Simulation summary

compound; symmetry; system; functional; remark; energy difference ΔE with respect to the Fmm2 arrangement having 57% dissimilar-atom pairs [meV/atom]
Ir3Rh3Pt2Al8; Fmm2; Fmm2 order with 71% unlike pairs; PET-MAD-S 1.6 (machine-learned potential); doubtful: it relaxed to a cell whose proportions differ from the given one's by over 8%; -1.207